Calculated properties

Task: estimate the r²SCAN result for InAu2Sr2 (space group C2/c).
Answer: formation energy per atom -0.7 eV/atom

Q: What does r²SCAN give for WYB4 (space group Pbam)?
A: The ρ is 8.25 g/cm³, the energy relative to the most stable decomposition products is -44 meV atom⁻¹ and the cohesive energy Ec is 6.78 eV/atom.

Q: What does r²SCAN give for CuLa2 (space group Cmcm)?
A: The spectral width of the indefinite-permittivity range is 0.00 eV and the absorptive part ε2 of the interband dielectric function averaged from 800 to 2500 nm is 46.

Task: estimate the r2SCAN+rVV10 result for Hg2CdSe3 (space group Cc).
Answer: mean atomic volume 29 A^3/atom

Q: What does PBEsol+D3(BJ) give for ZnCdMg2O4 (space group P-4m2)?
A: The electron effective mass is 0.24 m_e.

Q: What does r2SCAN+rVV10 give for PTeSe3 (space group P2_1/c)?
A: The computed minimum direct band gap is 1.10 eV and the computed SOC-corrected band gap is 0.93 eV.

Q: What does r²SCAN give for α-B2O3 (space group P3121) (remark: signs depend on the cell's orientation)?
A: The ionic Pockels coefficient r11 is 0.20 pm/V and the ionic Pockels coefficient r41 is -0.28 pm/V.

Q: What does r2SCAN+rVV10 give for cubic TaN (100) grown on Cu2CdGeTe4 (001) (remark: this method failed a lab check: work of separation)?
A: The work of interfacial separation is 1.05 J/m^2.

Q: What does r²SCAN give for Mo72Ti16Y12 metallic glass (at.%) (remark: a learned potential made the glass; some cells are partly ordered; not converged)?
A: The Seebeck coefficient α (T = 300 K) is 0.1 uV/K.

Task: estimate the r2SCAN+U+rVV10 result for C2H9Cl2NNiO4 (space group P2_1).
Answer: C46 2.7 GPa

Task: estimate the r²SCAN result for S on Si's site next to S on Si's site in diamond cubic Si (space group Fd-3m).
Answer: association energy (positive = bound) for (S_Si-S_Si)⁺² from S_Si⁺¹ + S_Si⁺¹ 2.13 eV, association energy (positive = bound) for (S_Si-S_Si)⁺¹ from S_Si⁰ + S_Si⁺¹ 2.27 eV and association energy (positive = bound) for (S_Si-S_Si)⁰ from S_Si⁰ + S_Si⁰ 2.18 eV

Q: What does r2SCAN with HSE06 band edges give for substitutional Zr on the Y site (Zr_Y) in YBS3O12 (space group C2/c)?
A: The no-phonon line energy for hole trapping by the defect in charge state 0 is 4.55 eV, the lattice reorganization energy λ (h⁺ capture, initial q = 0) is 0.97 eV, the average vibrational quantum for hole capture by a center of charge 0 is 106 meV, the Huang–Rhys factor S (lower bound, hole capture, q = 0) is 9.1, the crossing-point barrier for nonradiative multiphonon hole capture by the center in charge state 0 is 3.33 eV and the emission peak energy for radiative hole capture in charge state 0 is 3.59 eV.